crystal, symmetry, method, result
Ni₂OsIr₂, "C2/m, no. 12", r2SCAN, heat of formation 0.0 eV atom⁻¹
Y₄Zn₂In₅, "P2/m, no. 10", r2SCAN, imaginary part of the dielectric constant due to interband transitions at 3 eV 15; imaginary part of the dielectric constant due to interband transitions at 5 eV 6.2
PrPtSi, "I4₁md, no. 109", r2SCAN, ρλ along the worst axis 20.4 ×10⁻¹⁶ Ω m²
CsP₃O₈, "P-1, no. 2", r2SCAN, heat of formation -2.2 eV atom⁻¹